Computed values

## Y2CrNiGe4 (Amm2)
GGA-PBEsol results
remark: not the ground state
unit cell volume: 290.2 Å³
number of formula units Z: 2

## Ca₂MnN₃ (P1̄, no. 2)
GGA-PBEsol results
unit cell volume (Z = 2): 156.3 Å³
volume per atom: 13.03 Å³

## In3AlN3Sb (Cm)
HSE06 results
cell volume V: 280.6 Å³
number of formula units Z: 2

## LiBiO2 (Ibam)
r²SCAN results
unit-cell volume: 459.2 Å³
number of formula units Z: 8

## orthorhombic perovskite SrZrO₃ (Pnma, no. 62)
r2SCAN+rVV10 results
cell volume (20 atoms): 275.6 Å³
volume per atom: 13.78 Å³

## Ga₃As₂Sb (P3m1, no. 156)
r²SCAN results
remark: doubtful: two programs disagree under PBEsol
conventional cell volume (6 atoms): 148.9 Å³
volume per atom: 24.81 Å³

## MgY₃N (Pm3̄m, no. 221)
r²SCAN results
cell volume: 116.2 Å³
number of atoms in the cell: 5

## BaInSiF (P4/nmm, no. 129)
HSE06 results
unit cell volume (Z = 2): 191.7 Å³